crystal & space group & functional & remark & result \\
\hline
tetragonal Fe₅Co₄Ni & P4/mmm & PBEsol & doubtful; another spin order may be lower & magnetic moment per formula unit 21.23 μB \\
rhombohedral Ni₂Pd₂Pt & R3̄m & r2SCAN & - & total spin moment 0.00 μB per formula unit \\
Ni6TeO6F6 & R-3 & r2SCAN & - & magnetic moment 0.00 μB/formula unit \\
monoclinic lithium superoxide (LiO₂) & C2/m & r2SCAN+rVV10 & - & magnetic moment 0.00 μB/formula unit \\
tetragonal MnFePdNi₅ & P4/mmm & PBEsol & another spin order may be lower & magnetic moment 9.57 μB/formula unit \\
BaSnMoO6 & P21/m & r2SCAN & - & net magnetic moment 0.00 μB per formula unit \\
hexagonal Y₅Sn₃ & P6₃/mcm & rev-vdW-DF2 & - & net moment per formula unit 0.00 μB \\
monoclinic Co₂Ge₃ & C2/c & r2SCAN & - & magnetic moment per formula unit 0.00 μB \\
A-cerous oxide & - & revPBE & other calculations of this phase find no net moment & magnetic moment 1.98 μB/formula unit \\
tetragonal CuAlSnSe₄ & I4̄ & r2SCANh & - & total magnetic moment 0.00 μB per formula unit \\
orthorhombic NiPdPb₃ & Pnma & PBEsol & - & magnetic moment per formula unit 0.00 μB \\
VCr2Ru5 & Fmm2 & r2SCAN & - & total magnetic moment per formula unit 0.00 μB \\
orthorhombic LiThCu₄ & Cmmm & r2SCAN & - & magnetic moment 0.00 μB/formula unit \\
tetragonal Li₂MnSnSe₄ & I4̄ & HSE06 & - & magnetic moment 0.00 μB per formula unit \\
BaGe2O5 & Cmce & r2SCAN & - & total magnetic moment per formula unit 0.00 μB \\
orthorhombic Zr₁₅Ni₁₆Sn₁₄Sb₂ & Fmm2 & r2SCAN & - & magnetic moment 0.00 μB per formula unit \\
Ti9In3H2 & R-3m & r2SCAN & - & magnetic moment per formula unit 0.57 μB \\
AlVO3 & C2/m & PBEsol & - & magnetic moment per formula unit 2.0 μB \\
BeZnGe2As4 & I-4 & r2SCANh & - & net moment 0.00 μB/formula unit \\
trigonal Tl₂TiF₆ & P3̄m1 & r2SCAN & - & net magnetic moment 0.00 μB/formula unit \\
cubic Ta₃Co₂Si & Fd3̄m & r2SCAN & the magnetic order is undecided & magnetic moment 2.0 μB per formula unit \\
rhombohedral LaYCr₂O₆ & R3 & PBEsol & - & net magnetic moment 0.00 μB/formula unit \\
trigonal K₂Ti(AsO₄)₂ & P3̄ & HSE06 & - & total spin moment per formula unit 0.00 μB \\
cubic rubidium aluminate (RbAlO₂) & Fd3̄m & r2SCAN+rVV10 & - & magnetic moment per formula unit 0.00 μB \\
triclinic NaBa₈Cu₃(AsO₄)₇(SO₄) & P1 & r2SCAN+U & the magnetic order is undecided & net moment per formula unit 1.00 μB \\
rhombohedral PbMn₄SeTe₄ & R3m & PBEsol & another spin order may be lower & magnetic moment per formula unit 19.37 μB \\
cubic RhIrBe₂ & Fm3̄m & r2SCAN & - & net moment per formula unit 0.00 μB \\
Mn2CoNi & P4/mmm & WC & - & net magnetic moment 8.64 μB per formula unit \\
orthorhombic MgNi₂Cl₆ & Fdd2 & r2SCAN+U & - & total magnetic moment 4.00 μB/formula unit \\
tetragonal cobalt dioxide (CoO₂) & I4₁/amd & r2SCAN+U & - & total magnetic moment 0.00 μB per formula unit \\
tetragonal Cu₂GaVS₄ & I4̄ & LC-ωPBE & another spin order may be lower & magnetic moment 2.0 μB per formula unit \\
trigonal TlNb₂CTe₂ & P3̄m1 & PBEsol & - & total magnetic moment 0.00 μB per formula unit \\